compound	space group	theory	result
NaIn2NpBr6	R3	r2SCAN+U	mean Bader basin volume (Na) 9.9 Å³; mean Bader basin volume (In) 35.2 Å³; mean Bader basin volume (Np) 22.2 Å³; mean Bader basin volume (Br) 42.6 Å³
Y₈SnBi₃Te₄	R3̄m, #166	r2SCAN+rVV10	mean Bader basin volume (Y) 17.3 Å³; mean Bader basin volume (Sn) 42.5 Å³; mean Bader basin volume (Bi) 43.4 Å³; mean Bader basin volume (Te) 42.2 Å³
Mg₂Au	P6̄2m, #189	r2SCAN	mean Bader basin volume (Mg) 7.0 Å³; mean Bader basin volume (Au) 44.7 Å³
TlLa₂NpO₈	P2/m, #10	r2SCAN	mean Bader basin volume (Tl) 18.4 Å³; mean Bader basin volume (La) 18.1 Å³; mean Bader basin volume (Np) 13.2 Å³; mean Bader basin volume (O) 13.7 Å³
Mg2FeGe2	C2/m	r2SCAN	mean Bader basin volume (Mg) 6.6 Å³; mean Bader basin volume (Fe) 16.9 Å³; mean Bader basin volume (Ge) 28.7 Å³
Ca₂RhIr₃Ge₄	P4̄m2, #115	r2SCAN	mean Bader basin volume (Ca) 13.1 Å³; mean Bader basin volume (Rh) 19.3 Å³; mean Bader basin volume (Ir) 24.0 Å³; mean Bader basin volume (Ge) 15.5 Å³
Y₂Pt₆Ge	P3̄m1, #164	r2SCAN	mean Bader basin volume (Y) 13.8 Å³; mean Bader basin volume (Pt) 20.3 Å³; mean Bader basin volume (Ge) 12.0 Å³
C15 LuIr₂	-	r2SCAN	mean Bader basin volume (Lu) 13.5 Å³; mean Bader basin volume (Ir) 19.2 Å³
AlAsS₃	C2/m, #12	r2SCAN+rVV10	mean Bader basin volume (Al) 4.6 Å³; mean Bader basin volume (As) 22.4 Å³; mean Bader basin volume (S) 27.2 Å³
C₂₄H₃₄N₂O₂Si₂	P1̄, #2	r2SCAN+rVV10	mean Bader basin volume (N) 15.5 Å³; mean Bader basin volume (H) 7.0 Å³; mean Bader basin volume (Si) 4.2 Å³; mean Bader basin volume (C) 10.2 Å³; mean Bader basin volume (O) 15.9 Å³
MgHfPd2Ga2	P-3m1	r2SCAN	mean Bader basin volume (Mg) 5.8 Å³; mean Bader basin volume (Hf) 14.5 Å³; mean Bader basin volume (Pd) 22.8 Å³; mean Bader basin volume (Ga) 17.3 Å³
Tc2O5F4	P21/c	r2SCAN+rVV10	mean Bader basin volume (Tc) 9.4 Å³; mean Bader basin volume (O) 15.9 Å³; mean Bader basin volume (F) 13.5 Å³